LaNi2P2 (I4/mmm, No. 139) was studied in r2SCAN, where its highest mode slope equals 3.9 cm-1/GPa, its highest mode Gruneisen parameter equals 1.18 and its bulk modulus equals 98 GPa. Sc3As2S (Immm, No. 71) was studied in r2SCAN, where its highest mode slope equals 6.5 cm-1/GPa, its highest mode Gruneisen parameter equals 2.24, its least Gruneisen parameter of modes from 50 cm-1 equals 0.0 and its bulk modulus equals 95 GPa. Within r2SCAN, Dy5Ni2Sb (I4/mcm, No. 140) is found to have a highest mode slope of 1.9 cm-1/GPa, a highest mode Gruneisen parameter of 0.90, a least Gruneisen parameter of modes from 50 cm-1 of 0.5 and a bulk modulus of 68 GPa. Y4Rh9Si5 (R-3m) was studied in r2SCAN, where its highest mode slope equals 4.0 cm-1/GPa, its highest mode Gruneisen parameter equals 1.51, its least Gruneisen parameter of modes from 50 cm-1 equals 0.1 and its bulk modulus equals 175 GPa. Within r2SCAN, AgOF (P-1, No. 2) is found to have a highest mode slope of -8.9 cm-1/GPa, a highest mode Gruneisen parameter of -0.11 and a bulk modulus of 18 GPa. Within r2SCAN, Ba2CuO2Cl (R-3m, No. 166) is found to have a highest mode slope of 7.3 cm-1/GPa, a highest mode Gruneisen parameter of 0.53, a least Gruneisen parameter of modes from 50 cm-1 of 0.48 and a bulk modulus of 47 GPa. Within r²SCAN+rVV10, LaAuSb (P63/mmc, No. 194) is found to have a highest mode slope of 2.6 cm-1/GPa, a highest mode Gruneisen parameter of 1.40, a least Gruneisen parameter of modes from 50 cm-1 of 0.7 and a bulk modulus of 72 GPa. Zn3WN4 (I-42m, No. 121) was studied in r2SCAN, where its highest mode slope equals 3.3 cm-1/GPa, its highest mode Gruneisen parameter equals 0.60, its least Gruneisen parameter of modes from 50 cm-1 equals 0.1 and its bulk modulus equals 163 GPa. Within r2SCAN, NaAlMo2O8 (C2/c, No. 15) is found to have a highest mode slope of 5.1 cm-1/GPa, a highest mode Gruneisen parameter of 0.20, a least Gruneisen parameter of modes from 50 cm-1 of -0.5 and a bulk modulus of 38 GPa.